With SevenNet-0 (machine-learned potential), we obtain for orthorhombic ordered K₀.₂₅Na₀.₇₅I (Cmmm, #65) a unit cell volume of 598.2 Å³ and a number of atoms in the cell of 16.

With r²SCAN, we obtain for tetragonal BaLaMgRuO₆ (I4̄, #82) a unit cell volume of 253.2 Å³, a number of formula units Z of 2 and a volume per atom of 12.66 Å³.

Calculations on cubic CaSO₄ (F4̄3m, #216) with MACE-MPA-0 (machine-learned potential) yield a unit cell volume (Z = 4) of 616.9 Å³ and a volume per atom of 25.71 Å³.

Calculations on tetragonal K₃HI₂ (P4/mmm, #123) with PBE+D3(BJ) yield a unit cell volume of 249.6 Å³, a number of atoms in the cell of 6 and a volume per atom of 41.61 Å³.

Calculations on orthorhombic SiBCP (Pmn2₁, #31) with r2SCAN+rVV10 yield a unit cell volume of 175.2 Å³ and a number of formula units Z of 4.

With MACE-MPA-0 (machine-learned potential), we obtain for orthorhombic PtPdSi₂ (platinum palladium silicide) (Pmc2₁, #26) a unit cell volume of 119.9 Å³, a number of atoms in the cell of 8 and a volume per atom of 14.98 Å³.

With HSE, we obtain for monoclinic Bi₄S₅Te (C2/m, #12) a unit cell volume of 640.5 Å³ and a number of formula units Z of 2.

Calculations on trigonal ZrHfS₃Se (P3m1, #156) with rev-vdW-DF2 yield a unit cell volume of 137.3 Å³, a number of formula units Z of 1 and a volume per atom of 22.88 Å³.

Calculations on half-Heusler YPtSb with CHGNet 0.3.0 (machine-learned potential) yield a unit cell volume (12 atoms) of 290.3 Å³ and a volume per atom of 24.20 Å³.

Calculations on tetragonal BaLa₂TiS₅ (barium lanthanum titanium sulfide) (I4/mcm, #140) with GGA-PBE yield a unit cell volume (Z = 4) of 875.9 Å³ and a volume per atom of 24.33 Å³.

Calculations on rhombohedral Ca₂Si₃C (R32, #155) with GGA-PBE yield a unit cell volume (hexagonal axes) of 645.5 Å³ and a number of formula units Z of 6.

Calculations on bct Sn (I4/mmm, #139) with AM05 yield a unit cell volume (2 atoms) of 52.22 Å³.